tetragonal Nd1 Ni2 Si2 [No. 139]; r²SCAN (remark: metallic, and in good metals electrons carry most of the heat); K/μ 1.81; longitudinal elastic wave velocity (v$_{l}$) 5.92 km/s; shear sound velocity 3.34 km/s; mean acoustic wave velocity 3.71 km/s; Debye temperature T$_{D}$ 442 K; glass limit of κ$_{lat}$ 1.1 W/m·K